r2SCAN meta-GGA gives the TmNiGa<sub>4</sub> (100) surface [Cmcm] (top layer TmNiGa<sub>4</sub>, then TmNiGa<sub>4</sub>) a surface energy of 1.23 J/m2.